Calculated properties

[r²SCAN] Ba2ZnO3 (No. 71): unit-cell volume = 211.0 Å³, number of atoms in the cell = 12
[PBEsol] antiperovskite Ti3AlC: unit-cell volume = 71.02 Å³, number of formula units Z = 1, volume per atom = 14.20 Å³
[r²SCAN] Fe5Co6Si (No. 71): unit-cell volume (Z = 2) = 271.4 Å³, volume per atom = 11.31 Å³
[r²SCAN] Pt3Al (No. 127): unit-cell volume (Z = 4) = 236.0 Å³, volume per atom = 14.75 Å³